DFT results

Ruddlesden-Popper Sr4Ru3O10 (space group No. 139); DFT (r2SCAN); volume scaling exponent of the magnetic moment: 0.34; bulk modulus of elasticity: 164 GPa
tetragonal Sc4Mg3Zn (space group No. 123); DFT (r2SCAN); volume scaling exponent of the magnetic moment: 0.87; bulk modulus of elasticity: 55.7 GPa
rhombohedral CaZr2Zn9 (space group No. 166); DFT (r2SCAN); volume scaling exponent of the magnetic moment: 0.73; bulk modulus of elasticity: 92.4 GPa
tetragonal Sc5Mo2 (space group No. 139); DFT (r2SCAN); volume scaling exponent of the magnetic moment: 0.21; bulk modulus of elasticity: 76.9 GPa
orthorhombic La2FeNiGe4 (space group No. 38); DFT (r2SCAN); volume scaling exponent of the magnetic moment: 0.98; bulk modulus of elasticity: 91.6 GPa
cubic Ba2RhTiO6 (space group No. 225); DFT (r2SCAN); volume scaling exponent of the magnetic moment: 0.20; bulk modulus of elasticity: 178 GPa